Simulation summary

With DFT-r2SCAN, we obtain for Cu8SnS8 (space group P-4m2) a DOS-weighted average of E − E_F over occupied S 3p states of -3.94 eV. With r2SCAN+rVV10, we obtain for KCe2Se3 (space group P63/mmc) a DOS-weighted average of E − E_F over occupied Se 4p states of -3.66 eV. With r2SCAN+rVV10, we obtain for Rb4Pu3SnTe8 (space group R-3m) a DOS-weighted average of E − E_F over occupied Sn 5s states of -5.26 eV, a n(Sn 5p) per atom summed over filled states of 1.8, a n(Te 5s) per atom summed over filled states of 1.7, a DOS-weighted average of E − E_F over occupied Te 5s states of -10.27 eV, a n(Te 5p) per atom summed over filled states of 4.6 and a DOS-weighted average of E − E_F over occupied Te 5p states of -1.84 eV. With r2SCAN+rVV10, we obtain for Y3TiBi5 (space group P63/mcm) a DOS-weighted average of E − E_F over occupied Bi 6p states of -2.84 eV.